With r2SCAN, we obtain for trigonal LiZnInCl6 (P-31c, no. 163) a volume of the conventional unit cell (18 atoms) of 402.1 Å³. Calculations on monoclinic PdTeBr (C2/m, no. 12) with r2SCAN+rVV10 yield a cell volume (12 atoms) of 350.4 Å³ and a volume per atom of 29.20 Å³. With r2SCAN, we obtain for trigonal Sr2PtH2 (P-3m1, no. 164) a cell volume V (5 atoms) of 107.8 Å³. Calculations on monoclinic IrSTe (Cm, no. 8) with PET-OMat-S (machine-learned potential) yield a unit cell volume of 378.3 Å³, a number of formula units Z of 6 and a volume per atom of 21.02 Å³.